Computed values

## Li2ZnCl2Br2 (Cmmm, #65)
hybrid DFT (HSE06) results
unit cell volume (Z = 2): 297.1 Å³

## CaGa3 (Pm-3m, #221)
MACE-MPA-0 (machine-learned potential) results
unit cell volume: 81.83 Å³
number of atoms in the cell: 4
volume per atom: 20.46 Å³